Simulation summary

Task: estimate the r2SCAN result for ZrF4 [P21/c].
Answer: K0 102 GPa

Q: What does HSE06 give for FrVTe2 [#15]?
A: The highest spin moment of any atom is 2.148 μ_B.

Task: estimate the r2SCAN result for WGe2 [#139].
Answer: perceptual lightness L* 80, a* 1, colour coordinate b* -2 and chroma C* 2

Task: estimate the HSE06 result for (NH4)2CrO4 [#12].
Answer: theoretical electronic band gap 4.36 eV

Task: estimate the r2SCAN result for CoRu3As8 [#10].
Answer: heat of formation -0.39 eV/atom

Q: What does r2SCAN give for CsKTcF6 [#163]?
A: The Tc atomic magnetic moment μ(Tc) is 1.74 μ_B and the F atomic magnetic moment μ(F) is 0.07 μ_B.

Q: What does r2SCAN+rVV10 give for the (0 1 0) surface of Au2Ag6Sb [#71] (13.0 Å film)?
A: The mean density of states in a window of roughly ±0.2 eV centred on EF is 0.311 states/eV per atom.

Q: What does r2SCAN+rVV10 give for the NbO(100) [Pm-3m]/NiSi2(110) [Fm-3m] interface?
A: The interface separation energy is 3.22 J m⁻², the shortest distance across the interface is 2.49 Å and the Φ(film) − Φ(substrate) is -1.74 eV.

Task: estimate the r2SCAN + SOC result for NbFeGa [P-62m].
Answer: orbital moment of Nb for c-axis magnetisation -0.007 μ_B and Nb orbital moment for magnetization along [1 −1 0] -0.003 μ_B

Q: What does r2SCAN give for CuGa2AsSe2 [#119] (at 300 K)?
A: The median mean free path Λ of thermal energy carriers is 130 nm, the median group velocity vg of the heat carriers is 2.3 km s⁻¹ and the median τph (heat carriers) is 41 ps.

Task: estimate the r2SCAN+U result for NaPuMo2O8 [#82].
Answer: principal component of the electric field gradient at the sodium site -0.32 ×10²¹ V/m², quadrupole asymmetry parameter for sodium 0.06, abs(CQ) for Na 0.796 MHz and position of the highest-frequency peak in the sodium NQR spectrum 0.398 MHz

Task: estimate the r2SCAN result for SrNiCuSi2 [#119].
Answer: Im ε_inter at ħω = 0.5 eV 31, Im ε_inter at ħω = 0.75 eV 23, Im ε_inter at ħω = 1 eV 14, Im ε_inter at ħω = 1.25 eV 12, Im ε_inter at ħω = 1.5 eV 10 and Im ε_inter at ħω = 2 eV 7.4